zincblende ZnTe, Cl-Cl pair (Cl_Te–Cl_Te) by hybrid DFT (HSE06) (remark: the host may rearrange around Cl_Te–Cl_Te(-2); shallow levels aren't counted) → minimum stable charge -2 e
bixbyite In2O3 (space group Ia-3), Mo on In's site next to a vacancy of In by hybrid DFT (HSE06) (remark: shallow levels aren't counted) → minimum stable charge 0 e